r2SCAN predicts that Cl on N's site in amorphous Si2N2O (mean over sites, Fermi level at the valence band's top, against Cl2 molecules and N2 molecules) (remark: the same calculation in HSE06 failed its lab check in oxides; a learned potential made the glass; a lower structure may be missing) has a formation energy (charge +2) of 0.90 eV, a formation energy (charge +1) of 2.30 eV and a formation energy (charge 0) of 3.53 eV.
r2SCAN predicts that Sb replacing Te (SbTe) in a-Te₃₃.₃₃O₆₆.₆₇ (mean over sites, Fermi level at the valence band's top, against rhombohedral Sb and trigonal Te) (remark: the same calculation in HSE06 failed its lab check; a learned potential made the glass) has a formation energy (charge +1) of -1.68 eV, a formation energy (charge 0) of 0.02 eV and a formation energy (charge -1) of 0.55 eV.
r2SCAN gives Ti replacing Ge (TiGe) in a-Ge₃₃.₃₃O₆₆.₆₇ (site average, Fermi energy at the valence-band edge, reference phases ω-Ti and pure Ge) (remark: the same calculation in HSE06 failed its lab check; a learned potential made the glass) a formation energy (charge +1) of -4.19 eV and a formation energy (charge 0) of -4.38 eV.
r2SCAN gives Ni replacing Al (NiAl) in a-Hf₁₂.₅Al₂₅O₆₂.₅ (site-averaged, EF at VBM, μ from fcc Ni and fcc Al) (remark: the same calculation in HSE06 failed its lab check; a learned potential made the glass) a formation energy (charge +1) of 5.72 eV, a formation energy (charge 0) of 6.19 eV, a formation energy (charge -1) of 7.73 eV and a formation energy (charge -2) of 11.69 eV.